DFT results

Crystal  Symmetry  Method  Remark  Result
LiMn2SnS6  P-31m  r²SCAN  -  total magnetic moment per formula unit 7.0 μB
Ge2AsNCl2  No. 7  rev-vdW-DF2  -  magnetic moment 0.00 μB per formula unit
Sr8NiFe6RhO24  P4/mmm  r²SCAN  -  magnetic moment 26.95 μB/formula unit
ZrPtP  No. 187  GGA-PBE  -  total magnetic moment per formula unit 0.00 μB
Ba2OsH6  No. 225  r²SCAN  -  total magnetic moment 0.00 μB per formula unit
NaHSe  Cc  r²SCAN  -  total magnetic moment 0.00 μB per formula unit
L12 NpGa3  -  r²SCAN  -  magnetic moment 0.00 μB/formula unit
FeNi3Ge  No. 15  r²SCAN  -  total spin moment 4.31 μB per formula unit
RhVO4  No. 9  r²SCAN  -  net magnetic moment 0.00 μB per formula unit
InVMo2Se6  No. 156  r²SCAN  -  total magnetic moment per formula unit 0.00 μB
BaTi4Cu2  P4/mmm  r²SCAN  the magnetic order is undecided  total magnetic moment per formula unit 0.16 μB
B-Ta2O5  C2/c  r²SCAN+rVV10  -  net moment per formula unit 0.00 μB